- BSiPN$_{4}$ in R3: N12 volume of the unit cell (hexagonal axes) 240.0 Å³, number of formula units Z 3, volume per atom 11.43 Å³
- Sc$_{5}$SbSe$_{5}$ in C2/m: r²SCAN+rVV10 volume of the unit cell 499.0 Å³, number of atoms in the cell 22
- Mg$_{2}$Cd$_{2}$ZnTe$_{5}$ in R3m: PET-OMat-S+D3(BJ) (machine-learned potential) volume of the unit cell (hexagonal axes) 980.7 Å³, number of atoms in the cell 30, volume per atom 32.69 Å³
- HfTaN in P4/nmm: r2SCAN volume of the unit cell (Z = 2) 84.42 Å³
- Th$_{3}$C$_{2}$N in P$\bar{3}$m1: PBEsol volume of the unit cell 109.0 Å³, number of atoms in the cell 6, volume per atom 18.16 Å³
- hexagonal GST124 in R$\bar{3}$m: LDA volume of the unit cell (hexagonal axes, Z = 3) 603.6 Å³
- ordered Ga$_{0.25}$Al$_{0.75}$As in P$\bar{4}$3m: r2SCAN volume of the unit cell 182.9 Å³, number of atoms in the cell 8
- N$_{2}$S$_{6}$O$_{3}$ in P1: PBE+D3 volume of the unit cell (Z = 1) 218.7 Å³
- La4BiSb in Cmmm: PBE volume of the unit cell 809.1 Å³, number of atoms in the cell 24, volume per atom 33.71 Å³
- TaNb$_{4}$Ga$_{3}$ in I4/mcm: r2SCAN volume of the unit cell 538.2 Å³, number of formula units Z 4
- CdZn$_{4}$S$_{4}$Se in I$\bar{4}$m2: PBEsol volume of the unit cell 416.8 Å³, number of formula units Z 2
- Ag$_{2}$NiTeO$_{6}$ in R3: r²SCANh volume of the unit cell (hexagonal axes) 368.4 Å³, number of atoms in the cell 30
- AgCdGaSe$_{3}$ in Cm: r2SCAN volume of the unit cell 315.0 Å³, number of atoms in the cell 12
- NbWIr$_{6}$ in P$\bar{6}$m2: r2SCAN volume of the unit cell (8 atoms) 117.5 Å³
- Ga4Se3Te3 in Cm: LDA volume of the unit cell 483.1 Å³, number of formula units Z 2
- KLi$_{2}$AuO$_{2}$ in Ama2: PBE volume of the unit cell (Z = 4) 383.3 Å³
- GeIr$_{2}$S$_{3}$ in P2$_{1}$: r²SCAN+rVV10 volume of the unit cell 188.4 Å³, number of formula units Z 2, volume per atom 15.70 Å³
- YBiCoO6 in P-1: r²SCAN+U+rVV10 volume of the unit cell (72 atoms) 915.1 Å³
- SrAlSiH in P3m1: r²SCAN+D3(BJ) volume of the unit cell (Z = 1) 75.11 Å³, volume per atom 18.78 Å³
- ordered Ga$_{0.5}$In$_{0.5}$Sb in Cm: PBE volume of the unit cell 211.2 Å³, number of atoms in the cell 8
- Na$_{2}$TaNbO$_{6}$ in C2: optB88-vdW volume of the unit cell 273.8 Å³, number of formula units Z 2
- rock-salt cesium hydride: optB88-vdW volume of the unit cell 249.0 Å³, number of atoms in the cell 8, volume per atom 31.13 Å³
- Li$_{2}$TaNbO$_{6}$ in R$\bar{3}$: SevenNet-l3i5 (machine-learned potential) volume of the unit cell (hexagonal axes) 331.0 Å³, number of formula units Z 3
- scheelite lutetium niobate: r²SCAN+D3(BJ) volume of the unit cell (Z = 4) 282.1 Å³